Calculated properties

Compound; Space group; Theory; Result
CaMoN3; C2/m; r2SCAN; "elastic constant C11 148 GPa; elastic constant C12 84.1 GPa; elastic constant C13 60.9 GPa; elastic constant C22 225 GPa; elastic constant C23 98.1 GPa; elastic constant C33 199 GPa"
Nb2WCr; P4/mmm; r2SCAN; mass per unit volume 11 g/cc